DFT results

Crystal, Space group, Method, Result
ZrVS3Se, Pm, rVV10, volume of the conventional unit cell 127.3 Å³; number of formula units Z 1
monoclinic Ga2Sb2SeSTe4, "P2/m, no. 10", rVV10, volume of the conventional unit cell 289.9 Å³; number of atoms in the cell 10
monoclinic Cd2Zn3MgS2Se4, "Cm, no. 8", PET-OMAD-S (machine-learned potential), volume of the conventional unit cell 567.4 Å³; number of formula units Z 2
monoclinic Cd3MgTeSe3, "Cm, no. 8", PET-OMAD-S (machine-learned potential), volume of the conventional unit cell 466.5 Å³; number of atoms in the cell 16
tetragonal ZnMo3Ti4, "P4mm, no. 99", r2SCAN meta-GGA, volume of the conventional unit cell (Z = 1) 127.5 Å³; volume per atom 15.94 Å³
orthorhombic Ti4SiB7, "Pmmm, no. 47", GGA-PBEsol, volume of the conventional unit cell 433.0 Å³; number of formula units Z 4
hexagonal NiPa2P2, "P6_3/mmc, no. 194", r2SCAN meta-GGA, volume of the conventional unit cell 188.1 Å³; number of atoms in the cell 10
rhombohedral ordered Sn0.25Si0.75, "R3m, no. 160", GGA-PBEsol, "volume of the conventional unit cell (hexagonal axes, 12 atoms) 279.5 Å³"